We ran r²SCAN on Zr2CS MAX phase and found that its heat capacity at constant volume (50 K) is 8.8 J/(mol K), its heat capacity at constant volume (100 K) is 35.6 J/(mol K), its heat capacity at constant volume (200 K) is 68.0 J/(mol K), its heat capacity at constant volume (298 K) is 82.0 J/(mol K), its heat capacity at constant volume (600 K) is 94.8 J/(mol K) and its heat capacity at constant volume (1000 K) is 98.0 J/(mol K). When the samarium cobalt germanide SmCoGe2 (Cmcm) is calculated with r²SCAN, the heat capacity at constant volume (50 K) is 31.6 J/(mol K), the heat capacity at constant volume (100 K) is 65.6 J/(mol K), the heat capacity at constant volume (200 K) is 88.0 J/(mol K), the heat capacity at constant volume (298 K) is 94.0 J/(mol K), the heat capacity at constant volume (600 K) is 98.4 J/(mol K) and the heat capacity at constant volume (1000 K) is 99.2 J/(mol K). When the scandium aluminum nitride ScAlN2 (Pmc2_1) is calculated with r²SCAN, the heat capacity at constant volume (50 K) is 4.4 J/(mol K), the heat capacity at constant volume (100 K) is 18.4 J/(mol K), the heat capacity at constant volume (200 K) is 48.0 J/(mol K), the heat capacity at constant volume (298 K) is 67.6 J/(mol K), the heat capacity at constant volume (600 K) is 89.6 J/(mol K) and the heat capacity at constant volume (1000 K) is 96.0 J/(mol K). We ran r2SCAN+rVV10 on the barium magnesium antimonide BaMg2Sb2 (P-3m1) and found that its heat capacity at constant volume (50 K) is 49.0 J/(mol K), its heat capacity at constant volume (100 K) is 88.0 J/(mol K), its heat capacity at constant volume (200 K) is 112.5 J/(mol K), its heat capacity at constant volume (298 K) is 119.0 J/(mol K), its heat capacity at constant volume (600 K) is 123.5 J/(mol K) and its heat capacity at constant volume (1000 K) is 124.0 J/(mol K). When brannerite-type MgV2O6 is calculated with r²SCAN, the heat capacity at constant volume (50 K) is 18.0 J/(mol K), the heat capacity at constant volume (100 K) is 61.2 J/(mol K), the heat capacity at constant volume (200 K) is 126.0 J/(mol K), the heat capacity at constant volume (298 K) is 160.2 J/(mol K), the heat capacity at constant volume (600 K) is 202.5 J/(mol K) and the heat capacity at constant volume (1000 K) is 216.0 J/(mol K). When MgV2O6 (C2/m) is measured, the heat capacity is 39.47 cal/(mol K) (298 K). When Sr3Cu2O5 (Immm) is calculated with r²SCAN, the heat capacity at constant volume (50 K) is 35 J/(mol K), the heat capacity at constant volume (100 K) is 104 J/(mol K), the heat capacity at constant volume (200 K) is 183 J/(mol K), the heat capacity at constant volume (298 K) is 214 J/(mol K), the heat capacity at constant volume (600 K) is 239 J/(mol K) and the heat capacity at constant volume (1000 K) is 246 J/(mol K). When Sc2(SeO3)2(SeO4) (P2_1/c) is calculated with r²SCAN, the heat capacity at constant volume (50 K) is 54 J/(mol K), the heat capacity at constant volume (100 K) is 126 J/(mol K), the heat capacity at constant volume (200 K) is 222 J/(mol K), the heat capacity at constant volume (298 K) is 274 J/(mol K), the heat capacity at constant volume (600 K) is 339 J/(mol K) and the heat capacity at constant volume (1000 K) is 360 J/(mol K). We ran r²SCAN on the niobium aluminum carbide Nb3AlC2 (P6_3/mmc) and found that its heat capacity at constant volume (50 K) is 12.0 J/(mol K), its heat capacity at constant volume (100 K) is 49.2 J/(mol K), its heat capacity at constant volume (200 K) is 93.6 J/(mol K), its heat capacity at constant volume (298 K) is 115.8 J/(mol K), its heat capacity at constant volume (600 K) is 139.2 J/(mol K) and its heat capacity at constant volume (1000 K) is 145.8 J/(mol K).